Computed values

r2SCAN predicts that a (110)-oriented surface of ZnTlKSiTe$_{4}$ (I222) (remark: may be polar) has a surface energy of 0.56 J/m2.

LDA gives a (100)-oriented surface of NiZr$_{3}$ (Cmcm) (8.0 Å film) (remark: doubtful: it includes the strain energy of another functional's geometry) a surface energy of 2.08 J/m2.

r2SCAN+rVV10 gives a (10$\bar{1}$2)-oriented surface of ScCuS$_{2}$ (P3m1) a surface energy of 0.72 J/m2.

r2SCAN predicts that a (201)-oriented surface of Nb$_{6}$Ta$_{3}$H$_{5}$O$_{7}$ (P4/mmm) has a surface energy of 1.71 J/m2.

MACE-MPA-0 (machine-learned potential) gives a (010)-oriented surface of PtMoHf$_{2}$Si$_{2}$ (Pmc2$_{1}$) (15.4 Å film) a surface energy of 2.31 J/m2.

r2SCAN predicts that a (10$\bar{1}$)-oriented surface of triclinic Al$_{11}$Mn$_{4}$ has a surface energy of 1.47 J/m2.

PBEsol gives a (211)-oriented surface of In$_{2}$RuLi (Fm$\bar{3}$m) a surface energy of 1.29 J/m2.

PBEsol gives a (001)-oriented surface of BiPdMg$_{4}$ (C2/c) (7.9 Å film) a surface energy of 0.88 J/m2.

r2SCAN predicts that a (101)-oriented surface of Sc$_{4}$Te$_{4}$Se (C2/m) has a surface energy of 0.39 J/m2.

r2SCAN+rVV10 predicts that the (10-11) surface of TlPbF3 (R3m) (remark: may be polar) has a surface energy of 0.42 J/m2.

GAM predicts that a (001)-oriented surface of mercuric selenide (HgSe) (Pmmn) (19.2 Å film) (remark: doubtful: it includes the strain energy of another functional's geometry) has a surface energy of 0.32 J/m2.

r2SCAN gives a (10$\bar{1}$1)-oriented surface of NiAg$_{6}$F$_{12}$ (R$\bar{3}$) a surface energy of 0.42 J/m2.

MS-PBEl gives a (010)-oriented surface of Cr$_{3}$V$_{4}$ (Cm) (7.2 Å film) (remark: doubtful: it includes the strain energy of another functional's geometry) a surface energy of 3.24 J/m2.

r2SCAN gives a (121)-oriented surface of ordered ZrIn$_{0.8}$Al$_{0.2}$ (P4/m) a surface energy of 1.40 J/m2.

r2SCAN predicts that a (100)-oriented surface of Ba$_{2}$O (P4/nmm) has a surface energy of 0.29 J/m2.

r2SCAN gives the (111) surface of Sc6Ni2Cd (Immm) (no spin) a surface energy of 1.38 J/m2.